Calculated properties

We ran BEEF-vdW on 1T-NbTe2 (pressure: 0.5 GPa) and found that its lowest ω_opt(Γ) (< 0 if imaginary) is 104.6 cm⁻¹.

When Li2InGaO4 (space group I-4) is calculated with r2SCAN, the lowest ω_opt(Γ) (< 0 if imaginary) is 157.2 cm⁻¹.

We ran PBEsol on K2AgLaCl6 (space group Fm-3m) and found that its lowest ω_opt(Γ) (< 0 if imaginary) is -64.41 cm⁻¹, its mean electronic dielectric constant ε∞ is 3.071, its orientationally averaged refractive index in the long-wavelength limit is 1.752 and its extraordinary minus ordinary refractive index is 0.000.

When CuBC4N4 (space group P-43m) (uniaxial strain ε = -4.5% along [001]) is calculated with MACE-MPA-0 (machine-learned potential), the lowest ω_opt(Γ) (< 0 if imaginary) is 98.44 cm⁻¹.

We ran HSE06 on BaAlSnH (space group P3m1) and found that its lowest ω_opt(Γ) (< 0 if imaginary) is 96.33 cm⁻¹.

We ran HSE06 on MgLaPd2Ge (space group I-4m2) and found that its lowest ω_opt(Γ) (< 0 if imaginary) is 65.42 cm⁻¹.

When PbMgSSe (space group C2/m) is calculated with PBEsol, the lowest ω_opt(Γ) (< 0 if imaginary) is 50.96 cm⁻¹.

When HfNi5 (space group Cmmm) (at the lattice parameters of HfPd5) is calculated with r2SCAN, the lowest ω_opt(Γ) (< 0 if imaginary) is 17.72 cm⁻¹.